DFT results

PBEsol run on HfAl2Mn3 [P4/mmm, No. 123] (remark: doubtful: it relaxed to a cell whose proportions differ from the given one's by over 8%) finished: E_form = -0.17 eV per atom